DFT results

LaTiRh (P4/nmm, No. 129) by r2SCAN => unscreened plasma energy of free electrons 4.36 eV, least unscreened plasma energy over polarisations 4.11 eV, lowest plasmon 11.36 eV, sunlight absorbed by an opaque piece 44 %, daylight through a 10 nm film 21 %, width of hyperbolic range 0.00 eV